Simulation summary

According to rev-vdW-DF2, Mg2AsN3 in Cmc2_1 has a magnetic moment of 0.00 μB/atom.
According to r²SCAN+U, W2NbCrLi4O12 in P1 has a magnetic moment of 0.00 μB/atom.